hybrid DFT (HSE06) run on Ba(VO)2F8·H2O (Fdd2) finished: net magnetic moment = 0.00 μB per formula unit
SOGGA run on MgTi2Au3 (P4/mmm) (remark: another spin order may be lower) finished: total magnetic moment = 0.81 μB/formula unit
r2SCAN+rVV10 run on hexagonal K1 Li1 O2 (P6_3/mmc) finished: magnetic moment per formula unit = 0.00 μB
DFT (PBEsol) run on TaNbCo4 (P-6m2) (remark: doubtful; another spin order may be lower) finished: net magnetic moment = 0.69 μB/formula unit
rev-vdW-DF2 run on CoBr2 (P-3m1) (remark: in its own antiferromagnetic order) finished: net magnetic moment = 0.00 μB per formula unit
r2SCAN+rVV10 run on K5AuI4 (I4/mmm) finished: total spin moment = 0.00 μB/formula unit
DFT (r2SCAN) run on Sr2GeN2 (Cmce) finished: total spin moment = 0.00 μB per formula unit
DFT (r2SCAN) run on orthorhombic Al1 Rh1 Ru1 (Pmmm) finished: magnetic moment = 0.01 μB/formula unit